Simulation summary

formula; space group; theory; result
EuZnSi; No. 194; MACE-MPA-0 (machine-learned potential); "unit cell volume 132.8 Å³; number of formula units Z 2"
Ag₂CdSnS₂Se₂; No. 42; DFT (PBEsol); "unit cell volume (Z = 4) 814.0 Å³; volume per atom 25.44 Å³"
B6P; R-3m; HSE06 hybrid DFT; "unit cell volume (hexagonal axes) 363.7 Å³; number of formula units Z 6"
SnBrF; No. 62; r2SCAN meta-GGA; "unit cell volume (12 atoms) 307.4 Å³; volume per atom 25.62 Å³"
Zr3PtSe8; P-3m1; HSE06+D3(BJ); "unit cell volume 272.3 Å³; number of formula units Z 1; volume per atom 22.70 Å³"
Sm2PdO4; Cmce; HSE06 hybrid DFT; "unit cell volume 388.4 Å³; number of atoms in the cell 28"
In₂AlGa₂As₄Bi; No. 20; PET-OMat-S (machine-learned potential); "unit cell volume 1117 Å³; number of atoms in the cell 40"
Zn₆P₃BrCl₂; No. 157; PBEsol+D3(BJ); "unit cell volume (12 atoms) 259.6 Å³; volume per atom 21.63 Å³"
Sc₄Te₂Se₃; No. 12; r2SCAN meta-GGA; unit cell volume (Z = 2) 435.2 Å³
ZrAlGe; Cmcm; rMS-RPBEl; "unit cell volume 219.2 Å³; number of atoms in the cell 12"
Ti9InGa2N3; P-3m1; DFT (PBEsol); "unit cell volume (Z = 1) 206.0 Å³; volume per atom 13.73 Å³"
BeS; P42/mnm; r²SCAN+D3(BJ)-ATM; "unit cell volume (Z = 4) 119.3 Å³; volume per atom 14.92 Å³"
MgCd; No. 51; DFT (PBEsol); "unit cell volume 81.85 Å³; number of formula units Z 2"
magnesium telluride; No. 59; r²SCAN+rVV10; "unit cell volume 420.8 Å³; number of formula units Z 6"
copper manganite; No. 91; r2SCAN meta-GGA; "unit cell volume 291.8 Å³; number of atoms in the cell 28"
hcp titanium; -; PET-MAD-S 1.6 (machine-learned potential); unit cell volume (2 atoms) 34.89 Å³
ZnS2O7; C2; DFT (PBE); "unit cell volume 252.6 Å³; number of atoms in the cell 20"
cubic antiperovskite Sr3GeO; Pm-3m; r²SCANh; "unit cell volume 127.9 Å³; number of formula units Z 1"
ruthenium monosilicide; No. 194; DFT (PBE); "unit cell volume 57.38 Å³; number of atoms in the cell 4"
silica; No. 9; DFT (PBEsol); "unit cell volume 368.2 Å³; number of formula units Z 8; volume per atom 15.34 Å³"
Ti₄CoCu₈Al₃; No. 123; SevenNet-l3i5 (machine-learned potential); "unit cell volume (Z = 1) 218.7 Å³; volume per atom 13.67 Å³"
Ti₅Sn₃Si; No. 193; r2SCAN meta-GGA; "unit cell volume 321.3 Å³; number of atoms in the cell 18"
tephroite (manganese orthosilicate); -; DFT-LDA; "unit cell volume (Z = 4) 302.7 Å³; volume per atom 10.81 Å³"
KScC2O6; R-3; vdW-DF2; "unit cell volume (hexagonal axes) 398.5 Å³; number of formula units Z 3"